Computed values

| crystal | space group | theory | remark | net magnetic moment [μB per formula unit] |
|---|---|---|---|---|
| Heusler Co₂TiGa | - | r²SCAN0 | in its own antiferromagnetic order | 0.00 |
| B19 TiAu martensite | - | LDA | doubtful: the result may owe much to the strain of another method's geometry; other calculations of this phase find no net moment | 0.51 |
| PbLa2SbTe2 | P-4m2 | r²SCAN | - | 0.00 |
| SrCuScSe₃ (strontium copper scandium selenide) | #63 | r²SCAN | - | 0.00 |
| CoH | Fm-3m | PBEsol | other calculations of this phase find no net moment | 1.13 |
| SrFeNC₂ | #123 | PBE | another spin order may be lower | 0.83 |
| Na₂NpVO₆ (sodium neptunium vanadium oxide) | #12 | r²SCAN+U | - | 0.00 |
| TlMnO2 | P-1 | PBEsol | - | 0.00 |